DFT results

| Crystal | Symmetry | Method | Result |
|---|---|---|---|
| Sc4Ru2PdIn | R-3m | DFT-r2SCAN | absorptive part of the interband relative permittivity at 3 eV 13; absorptive part of the interband relative permittivity at 5 eV 10 |
| Ba2LaTeO6 | I4/m | DFT-r2SCAN | absorptive part of the interband relative permittivity at 3 eV 0.96; absorptive part of the interband relative permittivity at 5 eV 0.53 |
| TmZnGa | P6_3/mmc | DFT-r2SCAN | absorptive part of the interband relative permittivity at 0.5 eV 136; absorptive part of the interband relative permittivity at 0.75 eV 37; absorptive part of the interband relative permittivity at 1 eV 17; absorptive part of the interband relative permittivity at 1.25 eV 20; absorptive part of the interband relative permittivity at 1.5 eV 23; absorptive part of the interband relative permittivity at 2 eV 13 |
| CaAg9Sn2 | R-3m | DFT-r2SCAN | absorptive part of the interband relative permittivity at 0.5 eV 103; absorptive part of the interband relative permittivity at 0.75 eV 64; absorptive part of the interband relative permittivity at 1 eV 59; absorptive part of the interband relative permittivity at 1.25 eV 48; absorptive part of the interband relative permittivity at 1.5 eV 28; absorptive part of the interband relative permittivity at 2 eV 12 |
| TaVMn2Ir2Al2 | P-4m2 | DFT-r2SCAN | absorptive part of the interband relative permittivity at 3 eV 37; absorptive part of the interband relative permittivity at 5 eV 9.4 |
| NbVAs | Pnma | DFT-r2SCAN | absorptive part of the interband relative permittivity at 0.5 eV 93; absorptive part of the interband relative permittivity at 0.75 eV 61; absorptive part of the interband relative permittivity at 1 eV 37; absorptive part of the interband relative permittivity at 1.25 eV 31; absorptive part of the interband relative permittivity at 1.5 eV 30; absorptive part of the interband relative permittivity at 2 eV 22 |
| Zr5C4N | R-3m | DFT-r2SCAN | absorptive part of the interband relative permittivity at 0.5 eV 31; absorptive part of the interband relative permittivity at 0.75 eV 11; absorptive part of the interband relative permittivity at 1 eV 8.4; absorptive part of the interband relative permittivity at 1.25 eV 9.9; absorptive part of the interband relative permittivity at 1.5 eV 8.3; absorptive part of the interband relative permittivity at 2 eV 14 |
| HfZr2Zn2 | P4/mbm | DFT-r2SCAN | absorptive part of the interband relative permittivity at 0.5 eV 70; absorptive part of the interband relative permittivity at 0.75 eV 39; absorptive part of the interband relative permittivity at 1 eV 30; absorptive part of the interband relative permittivity at 1.25 eV 20; absorptive part of the interband relative permittivity at 1.5 eV 13; absorptive part of the interband relative permittivity at 2 eV 11 |
| BaPt4Ga6 | P-6m2 | DFT-r2SCAN | absorptive part of the interband relative permittivity at 0.5 eV 94; absorptive part of the interband relative permittivity at 0.75 eV 79; absorptive part of the interband relative permittivity at 1 eV 51; absorptive part of the interband relative permittivity at 1.25 eV 33; absorptive part of the interband relative permittivity at 1.5 eV 21; absorptive part of the interband relative permittivity at 2 eV 15 |
| La3Zn9Ga2 | Immm | DFT-r2SCAN | absorptive part of the interband relative permittivity at 3 eV 9.5; absorptive part of the interband relative permittivity at 5 eV 7.1 |
| Sr2IrSi2 | C2/m | DFT-r2SCAN | absorptive part of the interband relative permittivity at 0.5 eV 20; absorptive part of the interband relative permittivity at 0.75 eV 15; absorptive part of the interband relative permittivity at 1 eV 15; absorptive part of the interband relative permittivity at 1.25 eV 16; absorptive part of the interband relative permittivity at 1.5 eV 16; absorptive part of the interband relative permittivity at 2 eV 12 |
| Sr2PdO4 | I4/mmm | DFT-r2SCAN | absorptive part of the interband relative permittivity at 0.5 eV 1.3; absorptive part of the interband relative permittivity at 0.75 eV 2.8; absorptive part of the interband relative permittivity at 1 eV 9.1; absorptive part of the interband relative permittivity at 1.25 eV 3.3; absorptive part of the interband relative permittivity at 1.5 eV 6.3; absorptive part of the interband relative permittivity at 2 eV 3.0 |
| ScPdAgAl | F-43m | DFT-r2SCAN | absorptive part of the interband relative permittivity at 3 eV 7.3; absorptive part of the interband relative permittivity at 5 eV 7.9 |
| NbCo4Cu | F-43m | DFT-r2SCAN | absorptive part of the interband relative permittivity at 3 eV 20; absorptive part of the interband relative permittivity at 5 eV 9.2 |
| IrCuIn2 | Amm2 | DFT-r2SCAN | absorptive part of the interband relative permittivity at 0.5 eV 27; absorptive part of the interband relative permittivity at 0.75 eV 31; absorptive part of the interband relative permittivity at 1 eV 33; absorptive part of the interband relative permittivity at 1.25 eV 27; absorptive part of the interband relative permittivity at 1.5 eV 24; absorptive part of the interband relative permittivity at 2 eV 17 |
| RhIrGe2 | P21/m | DFT-r2SCAN | absorptive part of the interband relative permittivity at 3 eV 13; absorptive part of the interband relative permittivity at 5 eV 12 |
| Ni5Zn2Ga | I4/mmm | DFT-r2SCAN | absorptive part of the interband relative permittivity at 0.5 eV 67; absorptive part of the interband relative permittivity at 0.75 eV 51; absorptive part of the interband relative permittivity at 1 eV 55; absorptive part of the interband relative permittivity at 1.25 eV 45; absorptive part of the interband relative permittivity at 1.5 eV 28; absorptive part of the interband relative permittivity at 2 eV 15 |
| LaYAlSi | Amm2 | DFT-r2SCAN | absorptive part of the interband relative permittivity at 3 eV 15; absorptive part of the interband relative permittivity at 5 eV 8.3 |
| PtCuZnAl | F-43m | DFT-r2SCAN | absorptive part of the interband relative permittivity at 0.5 eV 43; absorptive part of the interband relative permittivity at 0.75 eV 30; absorptive part of the interband relative permittivity at 1 eV 9.3; absorptive part of the interband relative permittivity at 1.25 eV 4.6; absorptive part of the interband relative permittivity at 1.5 eV 2.9; absorptive part of the interband relative permittivity at 2 eV 1.6 |
| LaRhPdGe2 | P4/nmm | DFT-r2SCAN | absorptive part of the interband relative permittivity at 0.5 eV 47; absorptive part of the interband relative permittivity at 0.75 eV 50; absorptive part of the interband relative permittivity at 1 eV 31; absorptive part of the interband relative permittivity at 1.25 eV 26; absorptive part of the interband relative permittivity at 1.5 eV 20; absorptive part of the interband relative permittivity at 2 eV 16 |
| Li15Si4 | I-43d | DFT-r2SCAN | absorptive part of the interband relative permittivity at 0.5 eV 19; absorptive part of the interband relative permittivity at 0.75 eV 11; absorptive part of the interband relative permittivity at 1 eV 9.7; absorptive part of the interband relative permittivity at 1.25 eV 12; absorptive part of the interband relative permittivity at 1.5 eV 17; absorptive part of the interband relative permittivity at 2 eV 12 |
| ZrAgZn17 | R3m | DFT-r2SCAN | absorptive part of the interband relative permittivity at 3 eV 22; absorptive part of the interband relative permittivity at 5 eV 4.6 |
| Pd5InP | P4/mmm | DFT-r2SCAN | absorptive part of the interband relative permittivity at 0.5 eV 22; absorptive part of the interband relative permittivity at 0.75 eV 40; absorptive part of the interband relative permittivity at 1 eV 71; absorptive part of the interband relative permittivity at 1.25 eV 43; absorptive part of the interband relative permittivity at 1.5 eV 31; absorptive part of the interband relative permittivity at 2 eV 24 |
| Y4MgAg2Au | R-3m | DFT-r2SCAN | absorptive part of the interband relative permittivity at 3 eV 7.9; absorptive part of the interband relative permittivity at 5 eV 5.3 |
| Ti4Rh3Pt2 | C2/m | DFT-r2SCAN | absorptive part of the interband relative permittivity at 3 eV 25; absorptive part of the interband relative permittivity at 5 eV 11 |
| InGaTe | P3m1 | r2SCAN+rVV10 | absorptive part of the interband relative permittivity at 0.5 eV 9.9; absorptive part of the interband relative permittivity at 0.75 eV 13; absorptive part of the interband relative permittivity at 1 eV 21; absorptive part of the interband relative permittivity at 1.25 eV 30; absorptive part of the interband relative permittivity at 1.5 eV 33; absorptive part of the interband relative permittivity at 2 eV 44 |
| YNi4Cd | F-43m | DFT-r2SCAN | absorptive part of the interband relative permittivity at 0.5 eV 61; absorptive part of the interband relative permittivity at 0.75 eV 72; absorptive part of the interband relative permittivity at 1 eV 48; absorptive part of the interband relative permittivity at 1.25 eV 41; absorptive part of the interband relative permittivity at 1.5 eV 34; absorptive part of the interband relative permittivity at 2 eV 17 |
| CaMg2Ru | Cmcm | DFT-r2SCAN | absorptive part of the interband relative permittivity at 3 eV 10; absorptive part of the interband relative permittivity at 5 eV 3.2 |
| La2Ga3Al3 | P-6m2 | DFT-r2SCAN | absorptive part of the interband relative permittivity at 3 eV 14; absorptive part of the interband relative permittivity at 5 eV 10 |
| BaLaRh | R-3m | r2SCAN+rVV10 | absorptive part of the interband relative permittivity at 0.5 eV 50; absorptive part of the interband relative permittivity at 0.75 eV 31; absorptive part of the interband relative permittivity at 1 eV 23; absorptive part of the interband relative permittivity at 1.25 eV 20; absorptive part of the interband relative permittivity at 1.5 eV 15; absorptive part of the interband relative permittivity at 2 eV 13 |
| WRu3 | Pmmn | DFT-r2SCAN | absorptive part of the interband relative permittivity at 0.5 eV 117; absorptive part of the interband relative permittivity at 0.75 eV 63; absorptive part of the interband relative permittivity at 1 eV 48; absorptive part of the interband relative permittivity at 1.25 eV 44; absorptive part of the interband relative permittivity at 1.5 eV 46; absorptive part of the interband relative permittivity at 2 eV 35 |
| Hf4AuInC2 | P-6m2 | DFT-r2SCAN | absorptive part of the interband relative permittivity at 0.5 eV 32; absorptive part of the interband relative permittivity at 0.75 eV 33; absorptive part of the interband relative permittivity at 1 eV 34; absorptive part of the interband relative permittivity at 1.25 eV 20; absorptive part of the interband relative permittivity at 1.5 eV 21; absorptive part of the interband relative permittivity at 2 eV 14 |